First-principles data

Q: What does r²SCAN+rVV10 give for a (001)-oriented surface of Ag2 Sb1 Tb5 (Fmmm, orthorhombic)?
A: The surface energy is 1.12 J/m².

Q: What does LDA give for a (110)-oriented surface of Cu1 Ir2 Zn1 (P4mm, tetragonal) (5.7-Å-thick slab) (remark: doubtful: it includes the strain energy of another functional's geometry)?
A: The surface energy is 3.18 J/m².